First-principles data

Compound; Space group; Method; Result
Li2CaPbF8; I-4; HSE06; "calculated min. direct gap 5.30 eV; calculated Eg (with SOC) 5.19 eV; calculated minimum direct band gap with spin-orbit coupling 5.32 eV"
ordered Cd0.5Zn0.5GeP2; I-4; HSE06; "calculated min. direct gap 1.89 eV; volumetric mass density 4.36 g cm⁻³; formation energy with respect to competing phases 10 meV/atom"